Computed values

With PBE, we obtain for Mg2SSe (space group F-43m) a unit cell volume of 1594 Å³ and a number of formula units Z of 16.
Calculations on FeRuIr (space group P2/m) with r2SCAN yield a unit cell volume (12 atoms) of 160.9 Å³ and a volume per atom of 13.41 Å³.
With r2SCAN, we obtain for ZrRhNiCu (space group Pmmm) a unit cell volume (Z = 1) of 56.06 Å³ and a volume per atom of 14.02 Å³.
Calculations on HfS3 (space group No. 11) with PET-OMat-S+D3(BJ) (machine-learned potential) yield a unit cell volume of 158.3 Å³ and a number of formula units Z of 2.
Calculations on TlLiNa2I4 (space group No. 65) with r2SCAN yield a unit cell volume of 553.7 Å³, a number of atoms in the cell of 16 and a volume per atom of 34.61 Å³.
Calculations on AuNb4 (space group No. 12) with PET-MAD-S 1.6 (machine-learned potential) yield a unit cell volume (Z = 2) of 180.0 Å³.
With PBEsol, we obtain for Mo2AcRbO8 (space group No. 82) a unit cell volume (Z = 2) of 379.9 Å³.
Calculations on WYBa2O6 (space group No. 166) with r2SCAN+U yield a unit cell volume (hexagonal axes) of 447.9 Å³ and a number of atoms in the cell of 30.
With r2SCAN, we obtain for Ga5N2As2Sb (space group No. 8) a unit cell volume of 369.3 Å³, a number of formula units Z of 2 and a volume per atom of 18.47 Å³.
With r2SCAN, we obtain for Co7Si16Sb (space group No. 225) a unit cell volume (Z = 4) of 1287 Å³ and a volume per atom of 13.41 Å³.
Calculations on γ-Sr2GeSe4 with r2SCAN yield a unit cell volume of 824.3 Å³, a number of formula units Z of 4 and a volume per atom of 29.44 Å³.
Calculations on antiperovskite Sr3GeO (space group No. 62) with HSEsol yield a unit cell volume of 499.2 Å³, a number of atoms in the cell of 20 and a volume per atom of 24.96 Å³.
Calculations on Al8Cu3Co3Ni2 (space group No. 38) with r2SCAN yield a unit cell volume of 382.5 Å³ and a number of atoms in the cell of 32.
Calculations on Ac3CeBaO7 (space group No. 160) with r2SCAN yield a unit cell volume (hexagonal axes, Z = 3) of 660.2 Å³ and a volume per atom of 18.34 Å³.
Calculations on InPt2Mg (space group No. 139) with SevenNet-l3i5 (machine-learned potential) yield a unit cell volume of 134.8 Å³ and a number of atoms in the cell of 8.
With r2SCAN+U, we obtain for CaCu2O4 (space group I41/a) a unit cell volume of 306.0 Å³ and a number of atoms in the cell of 28.